Calculated properties

Formula & Symmetry & Theory & Result \\
\hline
MgRu2Sn & Fm-3m & r2SCAN & unit cell volume (Z = 4) 248.8 Å³; volume per atom 15.55 Å³ \\
rock salt LaS & Fm-3m, cubic & PBEsol & cell volume V (Z = 4) 195.5 Å³; volume per atom 24.44 Å³ \\
Ni2Mn3O8 & C2/m & r2SCAN & volume of the unit cell 253.8 Å³; number of atoms in the cell 26; volume per atom 9.760 Å³ \\
Al3Ru4Si & Pmmm, orthorhombic & LAK & cell volume 106.8 Å³; number of atoms in the cell 8; volume per atom 13.34 Å³ \\
InZrTi & P63/mmc, hexagonal & MS1 & unit-cell volume (Z = 2) 121.4 Å³ \\
AgMgPdSn & F-43m & optB88-vdW & unit cell volume 296.1 Å³; number of atoms in the cell 16 \\
KSn2I5 & I4/mcm & r2SCAN+rVV10 & volume of the unit cell 1206 Å³; number of atoms in the cell 32 \\
Zr2SnS6 & P-3m1 & PET-MAD-S 1.6+D3(BJ) (machine-learned potential) & cell volume V 205.2 Å³; number of formula units Z 1 \\
CuCd15Ge15BiAs32 & P-4 & HSEsol & unit cell volume 1580 Å³; number of atoms in the cell 64 \\
VSiC2 & P3m1 & PET-OMat-S (machine-learned potential) & unit cell volume 88.58 Å³; number of formula units Z 2 \\
Pt9FeMn2 & P-3m1, trigonal & PBEsol & unit cell volume 173.7 Å³; number of formula units Z 1 \\
CuLa4Mg & P4/mmm, tetragonal & PBEsol & cell volume 169.6 Å³; number of formula units Z 1 \\